Computed values

Formula	Symmetry	Theory	Result
rhombohedral WS2	-	PBE+D3(BJ)	unit cell volume (hexagonal axes) 156.3 Å³; number of atoms in the cell 9
Au-Ag-Pd-Sn compound AuAgPdSn	Ama2, #40	r2SCAN	unit cell volume (16 atoms) 285.5 Å³
Sn-Bi compound Sn3Bi2	R-3m, #166	r2SCAN+rVV10	unit cell volume (hexagonal axes) 455.9 Å³; number of atoms in the cell 15
orthorhombic MgGeN2	Pna21	MACE-MPA-0 (machine-learned potential)	unit cell volume (Z = 4) 195.2 Å³
neodymium lead nitride (Nd3PbN)	Pm-3m, #221	r2SCAN	unit cell volume 130.2 Å³; number of atoms in the cell 5; volume per atom 26.03 Å³
tin lead sulfide (SnPb3S4)	Pm-3m, #221	r2SCAN	unit cell volume (8 atoms) 209.7 Å³; volume per atom 26.22 Å³
Ag-Cu-Al compound Ag2Cu2Al	R3m, #160	BLYP	unit cell volume (hexagonal axes, 15 atoms) 241.7 Å³; volume per atom 16.12 Å³
Sr-Mg compound SrMg11	I4_1/amd, #141	r2SCAN	unit cell volume 1219 Å³; number of formula units Z 4; volume per atom 25.40 Å³
PbAs2O6	P-31m, #162	HSEsol	unit cell volume 111.4 Å³; number of formula units Z 1
cesium thorium sulfide (CsThS3)	C2/m, #12	r2SCAN+rVV10	unit cell volume (Z = 4) 625.4 Å³; volume per atom 31.27 Å³
ZrICl	Cm, #8	r2SCAN+D3(BJ)-ATM	unit cell volume (Z = 4) 346.4 Å³
delta-NbN	-	r2SCAN	unit cell volume (8 atoms) 85.84 Å³; volume per atom 10.73 Å³
barium yttrium magnesium carbide (BaY2Mg2C3)	P-1, #2	r2SCAN	unit cell volume 1852 Å³; number of formula units Z 10
CeB4	P4/mbm	r2SCAN	unit cell volume (Z = 4) 210.0 Å³
Ra6LuAcB6O18	R-3, #148	PBE0	unit cell volume (hexagonal axes) 1510 Å³; number of formula units Z 3
Al2In3BSb6	P3m1, #156	optPBE-vdW	unit cell volume (12 atoms) 380.2 Å³